Computed values

Ag<sub>2</sub>Zn in I4/mmm by DFT (r2SCAN) → EFG V<sub>zz</sub> (Ag) 1.68 ×10²¹ V/m², asymmetry parameter η of the Ag EFG tensor 0.00, EFG V<sub>zz</sub> (Zn) -1.11 ×10²¹ V/m², asymmetry parameter η of the Zn EFG tensor 0.00, Zn quadrupolar coupling magnitude 3.26 MHz, highest Zn NQR frequency 0.979 MHz
Sc<sub>4</sub>Ir<sub>2</sub>Ga in R-3m by DFT (r2SCAN) → EFG V<sub>zz</sub> (Ga) -1.43 ×10²¹ V/m², asymmetry parameter η of the Ga EFG tensor 0.00, Ga quadrupolar coupling magnitude 5.92 MHz, highest Ga NQR frequency 2.96 MHz
WMo<sub>2</sub>PtN in P4/mmm by DFT (r2SCAN) → EFG V<sub>zz</sub> (N) -0.35 ×10²¹ V/m², asymmetry parameter η of the N EFG tensor 0.00, N quadrupolar coupling magnitude 0.174 MHz, highest N NQR frequency 0.131 MHz
Mo<sub>2</sub>RuPd in I4/mmm by DFT (r2SCAN) → EFG V<sub>zz</sub> (Mo) 1.51 ×10²¹ V/m², asymmetry parameter η of the Mo EFG tensor 0.00, Mo quadrupolar coupling magnitude 0.802 MHz, highest Mo NQR frequency 0.241 MHz, EFG V<sub>zz</sub> (Ru) 0.09 ×10²¹ V/m², asymmetry parameter η of the Ru EFG tensor 0.00